Calculated properties

crystal & space group & functional & result \\
\hline
cubic Ni3Pd4Ga & Im-3m & GGA-PBEsol & unit cell volume (Z = 2) 205.9 Å³ \\
rhombohedral AgSnTeSe & R3m & PET-OMat-S (machine-learned potential) & volume of the conventional unit cell (hexagonal axes, Z = 3) 311.0 Å³ \\
hexagonal TlMo3Se3 & P6_3/m & r²SCAN & unit cell volume 325.1 Å³; number of atoms in the cell 14 \\
wurtzite GaP & P63mc & r²SCAN & cell volume V 80.91 Å³; number of formula units Z 2 \\